DFT results

crystal  symmetry  functional  calculated E_gap [eV]  measured
Ag3In  Pmmn  DFT-LDA  0.00  -
Hf3NbRu2  I-4m2  HISS  0.00  -
K4NaI5  R-3m  HSE  4.91  -
In8Bi7Sb  F-43m  r²SCAN+rVV10  0.00  -
ZnGa2HfN4  I-42m  TASK  3.31  -
BeHgSi2As4  I-4  HSE  1.72  -
C2H7FeO8P  P21/c  HSE  4.07  -
EuZn2P2  P-3m1  HSE  0.55  -
Ca2InGaS5  Cmc21  HSE  2.88  -
Ca3LaSb3  P213  r²SCAN+rVV10  1.05  -
Sr2Ta2O7  Cmcm  HSE  4.50  band gap = 4.5 eV
MgWO4·H2O  Pnma  HSE  6.60  -